| formula | symmetry | case | method | result |
|---|---|---|---|---|
| KNi₂TeS | No. 107 | double counting: fixed, kelvin: 600 | PBEsol+DMFT at 600 K with a fixed double counting, paramagnetic | paramagnet's gap by DMFT 0.0 eV; mass enhancement by DMFT 1.9; electronic heat capacity coefficient γ by DMFT, per formula unit 28.0 mJ/(mol K²); paramagnet's largest lasting local moment along one axis by DMFT 0.3 μB; largest instantaneous local moment along one axis by DMFT 1.04 μB |
| Ca₄S₃O | No. 221 | - | revPBE+D3(BJ) | volume 20.4 Å³ per atom |